DFT results

[r2SCAN+U] BaFeO8S2 (space group P-1): ΔHf = -2.1 eV per atom
[HSE06] a-Hf12.5Al25O62.5, point defect As_Hf (remark: this method missed its lab check; a learned potential made the glass): standard deviation of the site distribution of vertical levels for the +1 to 0 transition, referenced to the valence band top = 0.44 eV, standard deviation of the site distribution of vertical levels for the 0 to +1 transition, referenced to the valence band top = 0.35 eV, standard deviation of the site distribution of vertical levels for the 0 to -1 transition, referenced to the valence band top = 0.29 eV, standard deviation of the site distribution of vertical levels for the -1 to 0 transition, referenced to the valence band top = 0.33 eV
[r2SCAN+rVV10] C2H5N9O (space group P21/c): E(VB) − E(VB−1) = 0.00 eV
[r2SCAN] Au2MgSrZn2 (space group P-3m1): DOS(EF) (with SOC) = 0.41 per eV per atom
[r2SCAN with HSE06 band edges] FLuO3Se (space group P21/m), point defect V_O, 2e site, x = 0.08, y = 0.25, z = 0.47, in the growth limit that most favours the defect (remark: further charges may be stable): formation energy with the Fermi level at midgap = 1.68 eV
[r2SCAN] Th3Tl5 (space group Cmcm), (110) surface, ending in Tl over Tl and 2 Th: outward displacement of the outermost Tl atoms relative to the slab centre = 0.01 angstrom
[r2SCAN] Rh3Si7 (space group Im-3m), (211)-oriented surface: work function Φ = 4.8 eV
[HSE06] AlAs3Ga3P (space group Pmm2), -0.75% strain applied along the [010] axis: theoretical electronic band gap = 1.9 eV
[r2SCAN+U] CrO4Tb (space group I4122) (remark: 4f levels left out): ΔE_hull = 0.0 meV atom⁻¹, ρ = 5.73 g/cm^3, M_tot (excl. 4f) = 1 μB per formula unit
[r2SCAN] AlPd6Sc (space group P4/mmm): Sc 3d partial density of states at the Fermi level per eV per Sc atom = 0.44, Pd 4d partial density of states at the Fermi level per eV per Pd atom = 0.67, Al 3p partial density of states at the Fermi level per eV per Al atom = 0.17
[PBEsol] LaNi3Si2 (space group P63/mmc): cell volume per atom = 15 Å3/atom
[r2SCAN with HSE06 band edges] Al2InP3 (space group Cc), point defect Mg_Al, Wyckoff site 4a, x = 0.0, y = 0.25, z = 0.5: (-/0) CTL above the VBM = 0.07 eV, (-/0) CTL below the CBM = 2.25 eV
[r2SCAN+rVV10] Ca2CdAsP (space group Cmc21): nearest-neighbour Cd–P distance = 2.58 angstrom, nearest-neighbour Cd–As distance = 2.74 angstrom, nearest-neighbour Ca–P distance = 2.85 angstrom
[SOGGA] Ge2LaNiRu (space group I-4m2), (100)-oriented surface, 8.1 Å slab (remark: doubtful: the cells may differ in a second way, such as a distortion that only some of them made, so their differences needn't come from the stated change): density of electronic states g(E) within roughly 0.2 eV on either side of the Fermi level = 0.600 states/eV per atom
[r2SCAN] DyRu2Zn20 (space group Fd-3m), 99Ru Mössbauer effect: isomeric shift of ruthenium referred to Ru metal = -0.44 mm/s, e²qQ for Ru = -0.66 mm/s, EFG Vzz (Ru) = -8.49 ×10²¹ V/m², (Vxx − Vyy)/Vzz at the Ru site = 0.00
[HSE06] As2GaIn5N4 (space group P1), point defect Ge_As (next to 1 Ga and 3 In), site fraction 1/4: substitution energy = 1.1 eV
[PET-OMat-S (machine-learned potential)] Cu3Ni4Zn (space group I4/mmm): ΔHf = 0.0 eV per atom
[HSE06] CTa (space group P-62m), fixed TaN cell: density of electronic states g(E) within roughly 0.2 eV on either side of the Fermi level = 0.358 states/eV per atom
[PBEsol+U] Ag3F7Rh (space group Cm) (remark: without LO-TO splitting): highest Γ-point phonon frequency = 561 1/cm
[r2SCAN] CSc2 (space group P-31m): average interband ε₂ between 800 and 2500 nm = 18
[HSE06] Rb2Ga(IO3)6 (space group R-3): theoretical electronic band gap = 0.0 eV
[r2SCAN] Si2SrZn6 (space group P4/mmm): ρλ product along the least favorable axis = 19.2 ×10⁻¹⁶ Ω m²
[r2SCAN+rVV10] Ti4ON4 (space group I4/m), (100) surface: work function Φ = 3.9 eV
[PBEsol] ScY2Zn3 (space group P4/mmm): ΔHf = -0.4 eV per atom
[HSE06] Ca5P8 (space group C2/m), interstitial H: (-/+) CTL above the VBM = 1.48 eV, (-/+) CTL below the CBM = 0.40 eV
[HSE06 + SOC] IrO6ScSr3 (space group R-3c), hole-type charge carriers (remark: The holes are so heavy that they may hop rather than move in bands, which the calculation assumes): thermoelectric power (TEP) at 900 K with doping of 1e+18 per cubic centimetre = 807 uV/K, thermoelectric power (TEP) at 900 K with doping of 1e+19 per cubic centimetre = 608 uV/K, thermoelectric power (TEP) at 900 K with doping of 1e+20 per cubic centimetre = 410 uV/K, thermoelectric power (TEP) at 900 K with doping of 1e+21 per cubic centimetre = 205 uV/K
[r2SCAN] NdCo3P2 (space group Pmmn): ΔHf = -0.8 eV per atom
[r2SCAN] FeMn (space group P4/nmm), (110)-oriented surface: work function Φ = 4.5 eV
[r2SCAN] Sr2IrIn2 (space group C2/m): shear elastic modulus = 18.5 GPa, elastic modulus = 48.7 GPa, Poisson ratio = 0.32, ρ = 6.85 g/cm^3, modulus of hydrostatic compression = 43.1 GPa, Ranganathan–Ostoja-Starzewski anisotropy index = 1.4
[r2SCAN] Ca3PtZn8 (space group R-3m), In substituting for Zn (6-fold site), 1 in 32: density of electronic states g(E) within roughly 0.4 eV on either side of the Fermi level = 0.392 states/eV per atom
[r2SCAN+U] PbMg4Fe3P16O48 (space group P-1): ΔHf = -2.5 eV per atom
[r2SCAN] D019 AlTi3, Al 2p core level, reference: aluminium, in space group 225: electron binding energy with the Fermi level taken as zero = 71.27 eV, XPS chemical shift = -1.43 eV, initial-state core-level shift = -1.66 eV, screening contribution to the core-level shift = 0.23 eV